r²SCAN predicts that Al4CoSi in I4/mcm has a formation energy from the elements of -0.2 eV atom⁻¹.
r2SCAN+U+rVV10 gives K2WBr4F2 in C2/m a magnetization M of 0.0 μ_B/atom.